Q: What does r2SCAN give for Sr2ZnZrS5 (Cmc21, No. 36) (for T = 300 K)?
A: The frequency below which heat is carried (50%) is 42 cm-1 and the frequency below which heat is carried (90%) is 143 cm-1.

Task: estimate the r2SCAN result for LiYbP4O12 (C2/c) (at 600 K).
Answer: frequency below which heat is carried (50%) 54 cm-1 and frequency below which heat is carried (90%) 774 cm-1

Q: What does r2SCAN+rVV10 give for Gd2GeCl2 (P-3m1) (at 300 K)?
A: The frequency below which heat is carried (50%) is 55 cm-1 and the frequency below which heat is carried (90%) is 109 cm-1.

Q: What does r2SCAN+U+rVV10 give for rhombohedral chromium tribromide (for T = 600 K)?
A: The frequency below which heat is carried (50%) is 44 cm-1 and the frequency below which heat is carried (90%) is 113 cm-1.

Q: What does r2SCAN give for Pt3In7 (Im-3m, No. 229) (for T = 300 K)?
A: The frequency below which heat is carried (50%) is 29 cm-1 and the frequency below which heat is carried (90%) is 74 cm-1.

Task: estimate the r2SCAN+rVV10 result for Cd3Se2S (Cc, No. 9) (for T = 300 K).
Answer: frequency below which heat is carried (50%) 26 cm-1 and frequency below which heat is carried (90%) 54 cm-1

Task: estimate the r2SCAN result for ordered NiGe0.75Si0.25 (P21/m, No. 11) (for T = 600 K).
Answer: frequency below which heat is carried (50%) 69 cm-1 and frequency below which heat is carried (90%) 145 cm-1

Q: What does r2SCAN+rVV10 give for In2TeSe2 (C2/m, No. 12) (for T = 300 K)?
A: The frequency below which heat is carried (50%) is 35 cm-1 and the frequency below which heat is carried (90%) is 74 cm-1.